Simulation summary

When Ba5SrMg6 (space group Immm) is calculated with r2SCAN meta-GGA, the width of hyperbolic range is 0.00 eV and the mean interband ε2 from 800 to 2500 nm is 22.
When TlLuSe2 (space group R-3m) is calculated with r²SCAN and r²SCAN+rVV10, the highest polar longitudinal frequency is 201 cm-1.
We ran PET-MAD-S 1.6 (machine-learned potential) on BaCa2PSb (space group P4mm) and found that its shear modulus (Hill average) is 16.19 GPa, its Young's modulus (Hill average) is 40.99 GPa, its elastic constant C11 is 63.72 GPa, its elastic constant C12 is 10.00 GPa, its elastic constant C13 is 19.57 GPa and its elastic constant C33 is 39.67 GPa.
When Ca4Zn2N2BiSb (space group P4/mmm) (+4.5% shear strain between [001] and [110]) is calculated with r2SCAN meta-GGA, the mean distance to the nearest neighbour is 2.446 Å, the shortest distance from Bi to its first shell of neighbours is 3.181 Å and the longest distance from Bi to its first shell of neighbours is 3.557 Å.
We ran MACE-MPA-0+D3(BJ) (machine-learned potential) on InAlO₃ (space group Pnma) and found that its volume is 9.9 Å³/atom.
When GdCuAl₂ (space group Cmmm) is calculated with r2SCAN meta-GGA, the states at the Fermi level per eV per atom of its element (Gd 5d) is 0.80, the states at the Fermi level per eV per atom of its element (Gd 4f) is 0.022, the states at the Fermi level per eV per atom of its element (Cu 3d) is 0.12 and the states at the Fermi level per eV per atom of its element (Al 3p) is 0.33.
When interstitial Al in LaAlO₃ (space group Cmcm) is calculated with DD-RSH-CAM, the transition level above valence band (+3/+1) is 5.70 eV and the transition level below conduction band (+3/+1) is 2.09 eV.
We ran DFT (PBEsol) on CuGaCl₄ (space group I4̄) and found that its static dielectric constant is 5.0.
We ran HSE06 hybrid DFT on Ag₂Al₂SeS₃ (space group C2) and found that its calculated least direct gap is 2.93 eV.
When the (001) surface plane of MnIr₂ (space group Cm) (terminated by Ir over Ir and Mn) is calculated with r2SCAN meta-GGA, the work function is 5.29 eV.
We ran r2SCAN meta-GGA on Sc₆PdC₄ (space group Cmcm) and found that its electrons per atom (filled shells, Sc 3d) is 1.7, its electrons per atom (filled shells, Pd 4d) is 9.4, its band centre from the Fermi level (filled shells, Pd 4d) is -3.64 eV, its electrons per atom (filled shells, C 2p) is 3.5 and its band centre from the Fermi level (filled shells, C 2p) is -1.61 eV.
We ran r2SCAN meta-GGA on CuNi3S4 (space group P-43m) and found that its formation energy is -0.30 eV/atom.
We ran r²SCAN+SOC on Bi₂OS₂ (space group Cmc2₁) (remark: The undoped crystal's own electrons and holes change the coefficient by 10 μV/K or more up to 10¹⁸ per cm³ at 900 K, and the second set's often at heavier doping and lower temperature too. Those values hang on the gap, and on giving electrons and holes the same relaxation time. r2SCAN usually makes a gap too narrow. HSE06 gives these bands a gap of 1.29 eV) and found that its undoped Seebeck coefficient with scattering by density of states (600 K) is -673 μV/K and its undoped Seebeck coefficient with scattering by density of states (900 K) is -442 μV/K.
We ran r²SCAN+rVV10 on TiNb₂Te₄Se₂ (space group R3m) and found that its field gradient Vzz (Ti) is -4.55 ×10²¹ V/m², its field gradient's asymmetry (Ti) is 0.00, its quadrupole coupling size (Ti) is 27.2 MHz and its highest NQR line (Ti) is 5.82 MHz.
We ran r2SCAN meta-GGA on the (30-1) surface of Mg2Si2AsP3 (space group C2) (ending in P over Mg2Si2AsP) and found that its filled surface states above valence top is 0.28 eV, its empty surface states below conduction bottom is 0.39 eV and its tensile surface stress averaged over directions is 0.5 N/m.
We ran r²SCAN with HSE06 band edges on Zn on In's site in stannite CuZn2InS4 (space group I-42m) (remark: further charges may be stable) and found that its zero phonon line (electron capture at charge 0) is 1.66 eV, its relaxation energy (electron capture at charge 0) is 0.11 eV, its emission peak if radiative (electron capture at charge 0) is 1.55 eV and its emission width at 300 K (electron capture at charge 0) is 0.18 eV.
We ran r²SCAN+U shifted to the HSE06 gap on RbMoF6 (space group Immm) and found that its calculated onset above band gap is 3.55 eV, its onset of direct absorption at 10 per μm is 5.81 eV, its direct absorption at 589 nm is 0.00 per μm and its efficiency of an ideal solar cell 0.5 μm thick by direct absorption is 0.5 %.
We ran r²SCAN+rVV10 on La₆BiAs₂P₃ (space group C2/m) and found that its elastic constant (C44) is 67.0 GPa, its elastic constant (C55) is 36.5 GPa, its elastic constant (C66) is 32.9 GPa, its elastic constant (C15) is 15.6 GPa, its elastic constant (C25) is -8.4 GPa and its elastic constant (C35) is -7.5 GPa.
When Sc₂Ir₂GaAl₃ (space group Cm) is calculated with r2SCAN meta-GGA, the interband ε2 (0.5 eV) is 48, the interband ε2 (0.75 eV) is 38, the interband ε2 (1 eV) is 33, the interband ε2 (1.25 eV) is 26, the interband ε2 (1.5 eV) is 25 and the interband ε2 (2 eV) is 16.
When MgVZn₆ (space group P4/mmm) is calculated with r2SCAN meta-GGA, the quadrupole coupling size (V) is 2.71 MHz and the highest NQR line (V) is 0.522 MHz.
We ran r²SCAN+rVV10 on HfP2S6 (space group R3) and found that its mean on site force constant (Hf) is 208 N/m, its mean on site force constant (P) is 382 N/m and its mean on site force constant (S) is 158 N/m.
We ran HSE06 hybrid DFT on LiAuO₂ (space group Cmcm) and found that its formation energy is -0.69 eV/atom.
When Ti₂PtPd (space group Cmmm) is calculated with r2SCAN meta-GGA, the phonon-limited resistivity at 300 K is 22.6 μΩ cm.
We ran r²SCAN+rVV10 on non-crystalline C₇₇Si₁₇N₆ (density 2.705 g/cm³) (remark: a learned potential made the glass; the alloy has partly unmixed) and found that its Cahill-Pohl minimum thermal conductivity at 300 K is 1.8 W/(m K), its Cahill-Pohl minimum thermal conductivity at high temperature is 3.2 W/(m K), its longitudinal speed of sound is 11.7 km/s and its transverse speed of sound is 6.86 km/s.
We ran r2SCAN meta-GGA on YScPdPt (space group Amm2) (remark: metallic, and in good metals electrons carry most of the heat) and found that its electronic thermal conductivity by Wiedemann Franz at 300 K is 35 W/(m K), its bulk over shear modulus is 3.24, its longitudinal sound speed is 4.14 km/s, its transverse sound speed is 1.93 km/s, its mean sound speed is 2.18 km/s, its Debye temperature is 237 K and its minimum lattice thermal conductivity is 0.60 W/(m K).
We ran r2SCAN meta-GGA on Ca2SiF8 (space group C2/m) (at 600 K) and found that its frequency below which heat is carried in 100 nm grains (50%) is 87 cm-1 and its frequency below which heat is carried in 100 nm grains (90%) is 317 cm-1.
When P-3m1 MgCl2(0001) on P-3m1 BaMg2Sb2(0001) is calculated with r²SCAN+rVV10, the work of separation is 0.177 J/m², the shortest distance across is 3.29 Å and the interface dipole is -0.495 eV.
We ran HSE06 hybrid DFT on a defect pair of a substitutional Si atom and a substitutional B atom in C (space group Fd3̄m) and found that its transition level above valence band (+1/0) is 0.35 eV, its transition level below conduction band (+1/0) is 4.95 eV, its transition level above valence band (0/-1) is 1.50 eV and its transition level below conduction band (0/-1) is 3.80 eV.
We ran HSE06 hybrid DFT on scandium impurity on the Ti site at the 4H-SiC(0001)/Ti₃SiC₂(0001) interface (incorporated dose: 3.05x10^14 at/cm2) (remark: the cell has a built-in field; an idealized interface; the same calculation in r2SCAN failed its lab check on Si and Ge) and found that its electron barrier is 1.30 eV and its hole barrier is 1.83 eV.
We ran MEAM (force field) on L11 PtCu (space group R-3m) (at 9 GPa) (remark: without LO-TO splitting) and found that its highest zone-center phonon frequency is 199 cm-1.
When SrRuAs₂ (space group P4/nmm) is calculated with r2SCAN meta-GGA, the states at the Fermi level per eV per atom of its element (Sr 4d) is 0.22, the states at the Fermi level per eV per atom of its element (Ru 4d) is 0.81, the states at the Fermi level per eV per atom of its element (As 4s) is 0.008 and the states at the Fermi level per eV per atom of its element (As 4p) is 0.25.
When CsCr(SO₄)₂ (space group P3̄) is calculated with r²SCAN+U, the effective density of valence states at 300 K is 1.2e+21 per cm³, the distance to the next valence band of its spin is 0.15 eV and the distance to the valence top of the other spin is 0.72 eV.